Calculated properties

* trigonal Ti3Mo3C2N4 (No. 156): PET-MAD-S 1.6 (machine-learned potential) unit cell volume 121.6 Å³, number of formula units Z 1
* trigonal Cs3F2Br (No. 164): r2SCAN+SOC unit cell volume (6 atoms) 197.4 Å³